Simulation summary

According to r²SCAN, Pt2AgZn2 (space group P4/mbm) has a Re εr at 633 nm wavelength of -10 and an optical dielectric constant (imaginary part, 633 nm) of 13. According to r2SCAN+rVV10 with HSE06 band edges, Cl on O's site in HfMo2O8 (space group P-31c) (site 12i at 0.05 0.36 0.8, in the growth that favours it most) (remark: further charges may be stable) has a ΔHf (EF = E_VBM + Eg/2) of 0.20 eV. According to r²SCAN, a U2N2Te(101) slab (space group I4/mmm, no. 139) (slab thickness = 3.7 Å) has a net spin moment of 0.80 μ_B/atom. According to r²SCAN, NaY11Zr3TcO24 (space group P1, no. 1) has a volume per atom of 14.2 Å³/atom. At the rev-vdW-DF2 level, AgF2 (space group Immm, no. 71) (biaxial ε∥ = +3%, (010) plane) shows a D(E) averaged from about 0.2 eV below to about 0.2 eV above EF of 0.640 states/eV per atom, an average Fermi velocity of 1.923 10⁵ m/s, an energy relative to the unstrained structure of 8.700 meV/atom and a mean in-plane stress (negative in compression) of 3.251 GPa. At the r²SCAN level, Sr3Ni4Zn4 (space group I-43m) shows a C_abs/V of a small sphere in water (400–700 nm) of 28 μm²/μm³ and a C_abs/V of a small sphere in water (700–1350 nm) of 6.0 μm²/μm³. At the r2SCAN+rVV10 level, Tl2ScInBr6 (space group R-3) shows an electron DOS effective mass of 0.97 m_e, a NC (300 K) of 2.4e+19 per cm³, a ΔE to next CB of 0.23 eV, a hole mass of 1.6 m_e, a DOS effective mass m*_DOS (holes) of 3.5 m_e and an effective density of states in the valence band at room temperature of 1.6e+20 per cm³. According to HLE17, a SrHN(110) slab (space group I4mm, no. 107) (slab thickness = 15.9 Å) has a conduction band minimum below the vacuum level of 1.34 eV. At the LDA level, LaScNi2Al2 (space group P-3m1, no. 164) shows a volume per atom of 17.8 Å³/atom. At the r2SCAN with HSE06 band edges level, N replacing O in Aurivillius-phase CaBi2Ta2O9 (space group Cmc21, no. 36) (Wyck. 8b, frac. coords. 0.09 0.45 0.15) shows a ZPL position for electron capture by a center of charge 0 of 2.89 eV, a lattice relaxation energy for electron capture by the 0 charge state of 1.10 eV, a mean phonon energy Eph for capture of an electron by the 0 charge state of 57 meV, a lower bound on the HR factor for electron capture at charge 0 of 19.4 and a PL peak position for radiative electron capture by the 0 charge state of 1.79 eV. According to r²SCAN, BaAu4As3 (space group P4/mmm) has a density of states at the Fermi level with spin-orbit coupling of 0.28 per eV per atom. At the LDA level, φ-AgIn2 shows a D(E) averaged from about 0.2 eV below to about 0.2 eV above EF of 0.382 states/eV per atom. According to r2SCAN+U+rVV10, Cs2CaVCl6 (space group Fm-3m, no. 225) has a splitting between the top valence band and the next same-spin band of 0.00 eV. According to r²SCAN, U2Ni3Al (space group P63/mmc, no. 194) has a D(E) averaged from about 0.4 eV below to about 0.4 eV above EF of 1.142 states/eV per atom, a spin polarisation near the Fermi level of 14.51 % and a largest atomic spin magnetic moment of 1.283 Bohr magnetons. At the r2SCAN+rVV10 level, a cubic AlP(110)/cubic LaAlO3(110) stack shows a work per unit area to separate the interface into two free surfaces of 2.09 J/m2, a closest atomic contact across the interface of 1.82 Å and an interfacial dipole energy of 2.00 eV. According to r2SCAN+rVV10, a-Si95H5 (mass density 2.312 g cm⁻³) (remark: a learned potential made the glass; this method failed its lab check; its conductivities tend to be low) has an Allen–Feldman κ at 100 K of 0.454 W m-1 K-1, an Allen–Feldman κ at 150 K of 0.594 W m-1 K-1, an Allen–Feldman κ at 200 K of 0.674 W m-1 K-1, an Allen–Feldman κ at 250 K of 0.721 W m-1 K-1, an Allen–Feldman κ at 400 K of 0.783 W m-1 K-1 and an Allen–Feldman κ at 500 K of 0.800 W m-1 K-1. At the r2SCAN+rVV10 level, Sr2AgAu4Sb3 (space group P-4m2) shows an interband imaginary permittivity ε″ at 0.5 eV of 28, an interband imaginary permittivity ε″ at 0.75 eV of 32, an interband imaginary permittivity ε″ at 1 eV of 23, an interband imaginary permittivity ε″ at 1.25 eV of 16, an interband imaginary permittivity ε″ at 1.5 eV of 15 and an interband imaginary permittivity ε″ at 2 eV of 17. At the r²SCAN level, HfPbGe2O8 (space group C2/m, no. 12) shows a calculated bandgap energy of 1.62 eV. At the r²SCAN level, Ca3Au2Zn2As4 (space group P-3m1, no. 164) shows a L* (CIELAB colour) of 72, a color coordinate a* of -5, a b* of -1 and a C*ab of 5. According to r²SCAN, Ca2Ir2InGa3 (space group Cm, no. 8) has a calculated E_gap with SO coupling of 0.00 eV. According to r²SCAN, Mn5Sb4 (space group I4/m, no. 87) has a density of states at the Fermi level with spin-orbit coupling of 0.32 per eV per atom. According to r2SCAN+D3(BJ)-ATM, Ti replacing Zr in Hf2ZrRhAu2Al3 (space group Amm2, no. 38) (1 out of 4) has a substitution energy of 0.66 eV. At the r2SCAN+U level, Ra2MnB6O12 (space group R-3) shows a mh* (ab plane) of 4.5 m_e and a c-axis hole effective mass of 18 m_e. According to HSE, MgGa(BO3)(CO3) (space group R3, no. 146) has a calculated bandgap energy of 5.80 eV. According to r²SCAN, Mg2GeO4 (space group Imma) (no spin) has a D_calc of 4.29 g/cm³ and a cohesive energy of the solid of 5.23 eV per atom. Experiment gives Mg2GeO4 (olivine, Pnma) a density of 4.029 g/cm³ (single crystal, 298 K). According to a thermal average over PBEsol's bands (fitted to HSE06's, with spin-orbit coupling), KMgP (space group P4/nmm, no. 129) has a hole conductivity effective mass (HSE06 bands) of 1.067 m_e. According to GGA-PBEsol, RuNi3Pt2 (space group P3m1, no. 156) (keeping the RuNi3Cu2 lattice) has a mean NN distance of 2.417 Å and a mean distance d_avg of the 12 nearest atoms from the Pt site of 2.611 Å. According to r2SCAN+rVV10, Ba2ZnV2O8 (space group P21/c) has a formation energy per atom of -2.88 eV per atom. According to r2SCAN+rVV10, SrLa3P4 (space group P2/c, no. 13) has an electric field gradient (EFG) Vzz at strontium nuclei of 0.82 ×10²¹ V/m², an asymmetry parameter η of the Sr EFG tensor of 0.08, a magnitude of the Sr quadrupole coupling constant of 6.02 MHz and a highest ν_NQR(Sr) of 1.00 MHz. According to r²SCAN, S in place of Ge at the interface of NiGe(010) on Ge(001) (1.55×10¹⁴ per cm²) (remark: an idealized interface; this method failed its lab check) has an E_rel (Ge site, NiGe atomic layer 2, main interface site = 0) of 0.17 eV and an energy difference ΔE (Ge site in the bulk-like region of NiGe minus main interfacial site) of 0.69 eV. At the r²SCAN level, the (031) surface of Th2Al2C3 (space group Pnnm) shows a γ_surf of 1.21 J/m2. According to r²SCAN, CuNb2O6 (space group P-1, no. 2) has a 45 component of the elastic stiffness tensor in Voigt notation of 12.1 GPa, a 46 component of the elastic stiffness tensor in Voigt notation of -4.3 GPa and a 56 component of the elastic stiffness tensor in Voigt notation of -12.2 GPa.